Calculated properties

Compound, Symmetry, Method, Result
hexagonal LaYGa₆, P-6m2, r2SCAN, avg. Bader charge (La) 1.35 e; avg. Bader charge (Y) 1.62 e; avg. Bader charge (Ga) -0.50 e
rhombohedral Cu₃VTe₃Se, R3m, r2SCAN, avg. Bader charge (Cu) 0.22 e; avg. Bader charge (V) 1.21 e; avg. Bader charge (Te) -0.40 e; avg. Bader charge (Se) -0.67 e
tetragonal MgTiPd₄Zn₂, P4/mmm, r2SCAN, avg. Bader charge (Mg) 1.60 e; avg. Bader charge (Ti) 1.53 e; avg. Bader charge (Pd) -0.92 e; avg. Bader charge (Zn) 0.28 e
orthorhombic ScOF, Pnma, r2SCAN, avg. Bader charge (Sc) 2.15 e; avg. Bader charge (O) -1.35 e; avg. Bader charge (F) -0.81 e
orthorhombic KVO₂(HPO₄), Pbca, r2SCAN, avg. Bader charge (K) 0.90 e; avg. Bader charge (V) 2.32 e; avg. Bader charge (H) 0.68 e; avg. Bader charge (P) 3.88 e; avg. Bader charge (O) -1.30 e
Co5PtAl6, Cmmm, r2SCAN, avg. Bader charge (Co) -1.80 e; avg. Bader charge (Pt) -3.05 e; avg. Bader charge (Al) 2.01 e
tetragonal AgNi₂F₆, P4₂/mnm, r2SCAN+U, avg. Bader charge (Ag) 1.28 e; avg. Bader charge (Ni) 1.52 e; avg. Bader charge (F) -0.72 e
orthorhombic Hf₂NbGe₆, C222, r2SCAN, avg. Bader charge (Hf) 1.42 e; avg. Bader charge (Nb) 0.95 e; avg. Bader charge (Ge) -0.63 e
rhombohedral Ag₂GaAl₂, R-3m, r2SCAN, avg. Bader charge (Ag) -0.46 e; avg. Bader charge (Ga) -0.77 e; avg. Bader charge (Al) 0.85 e
BaCdS2, Pnma, r2SCAN+rVV10, avg. Bader charge (Ba) 1.48 e; avg. Bader charge (Cd) 0.90 e; avg. Bader charge (S) -1.19 e
orthorhombic CsUTeO₆, Imma, r2SCAN, avg. Bader charge (Cs) 0.92 e; avg. Bader charge (U) 2.88 e; avg. Bader charge (Te) 3.50 e; avg. Bader charge (O) -1.21 e
tetragonal MgCrSe₂, P4/mmm, r2SCAN, avg. Bader charge (Mg) 1.69 e; avg. Bader charge (Cr) 1.11 e; avg. Bader charge (Se) -1.40 e
tetragonal LaPdAl₂Ge, I4mm, r2SCAN, avg. Bader charge (La) 1.48 e; avg. Bader charge (Pd) -2.71 e; avg. Bader charge (Al) 1.44 e; avg. Bader charge (Ge) -1.65 e
monoclinic C₁₄H₁₄N₆O, Cc, r2SCAN+rVV10, avg. Bader charge (C) 0.31 e; avg. Bader charge (O) -1.09 e; avg. Bader charge (N) -0.80 e
orthorhombic Cr₅Rh₆As, Immm, r2SCAN, avg. Bader charge (Cr) 0.85 e; avg. Bader charge (Rh) -0.71 e; avg. Bader charge (As) 0.01 e
triclinic V₂OF₅, P1, r2SCAN+U, avg. Bader charge (V) 2.24 e; avg. Bader charge (O) -0.90 e; avg. Bader charge (F) -0.72 e
Ca3C3S, Cm, r2SCAN, avg. Bader charge (Ca) 1.49 e; avg. Bader charge (C) -0.98 e; avg. Bader charge (S) -1.53 e
monoclinic AuSn₃P, P2₁/m, r2SCAN+rVV10, avg. Bader charge (Au) -0.86 e; avg. Bader charge (Sn) 0.59 e; avg. Bader charge (P) -0.90 e
triclinic Co₂MnV₃(PO₄)₆, P1, r2SCAN+U, avg. Bader charge (Co) 1.52 e; avg. Bader charge (Mn) 1.99 e; avg. Bader charge (V) 2.24 e; avg. Bader charge (P) 3.90 e; avg. Bader charge (O) -1.47 e
rhombohedral Ba₄Mn₃AmO₁₂, R-3m, r2SCAN+U, avg. Bader charge (Ba) 1.61 e; avg. Bader charge (Mn) 1.95 e; avg. Bader charge (Am) 2.32 e; avg. Bader charge (O) -1.22 e
orthorhombic La₂RuAu, Amm2, r2SCAN, avg. Bader charge (La) 1.25 e; avg. Bader charge (Ru) -1.17 e; avg. Bader charge (Au) -1.34 e
monoclinic Y₂RhCu, P2₁/m, r2SCAN, avg. Bader charge (Y) 1.57 e; avg. Bader charge (Rh) -1.99 e; avg. Bader charge (Cu) -1.15 e
monoclinic Cs₂CrCl₅·4H₂O, C2/c, r2SCAN+U, avg. Bader charge (Cs) 0.88 e; avg. Bader charge (Cr) 1.87 e; avg. Bader charge (O) -1.23 e; avg. Bader charge (H) 0.63 e; avg. Bader charge (Cl) -0.74 e
rhombohedral HfP₂S₆, R3, r2SCAN+rVV10, avg. Bader charge (Hf) 2.23 e; avg. Bader charge (P) 1.31 e; avg. Bader charge (S) -0.81 e
orthorhombic GdBiF₆, Amm2, r2SCAN, avg. Bader charge (Gd) 2.39 e; avg. Bader charge (Bi) 2.31 e; avg. Bader charge (F) -0.78 e
monoclinic MgPd₄Cu, C2/m, r2SCAN, avg. Bader charge (Mg) 1.60 e; avg. Bader charge (Pd) -0.44 e; avg. Bader charge (Cu) 0.15 e
Ca3Sn2Si4O14, C2/c, r2SCAN, avg. Bader charge (Ca) 1.66 e; avg. Bader charge (Sn) 2.01 e; avg. Bader charge (Si) 3.31 e; avg. Bader charge (O) -1.59 e
orthorhombic Ti₈MnGe₂, Immm, r2SCAN, avg. Bader charge (Ti) 0.77 e; avg. Bader charge (Mn) -2.18 e; avg. Bader charge (Ge) -2.00 e
Sr3Ni4Zn2, C2/m, r2SCAN, avg. Bader charge (Sr) 1.24 e; avg. Bader charge (Ni) -0.77 e; avg. Bader charge (Zn) -0.33 e
orthorhombic MnS, Amm2, r2SCAN, avg. Bader charge (Mn) 1.20 e; avg. Bader charge (S) -1.20 e
tetragonal ScZrAu₂, P4/mmm, r2SCAN, avg. Bader charge (Sc) 1.67 e; avg. Bader charge (Zr) 1.52 e; avg. Bader charge (Au) -1.59 e
trigonal Nb₄In₂CN, P-3m1, r2SCAN, avg. Bader charge (Nb) 1.18 e; avg. Bader charge (In) -0.52 e; avg. Bader charge (C) -1.89 e; avg. Bader charge (N) -1.77 e